formula & symmetry & theory & plasma frequency [eV] & root-mean-square Fermi velocity [×10⁵ m/s] & ρλ [×10⁻¹⁶ Ω m²] & minimum plasma frequency [eV] & maximum plasma energy ħω_p [eV] & resistivity × MFP along the best axis [×10⁻¹⁶ Ω m²] \\
\hline
NiMoP & P-62m & r2SCAN & 2.66 & 1.97 & 16.7 & 2.64 & 2.70 & 16.3 \\